Calculated properties

Within PBEsol, Bi3In4P (space group P-43m, no. 215) is found to have a unit cell volume (Z = 1) of 275.3 Å³ and a volume per atom of 34.41 Å³.
BiAg2Sb (space group P-6m2, no. 187) was studied in PBEsol, where its unit cell volume (Z = 1) equals 95.46 Å³.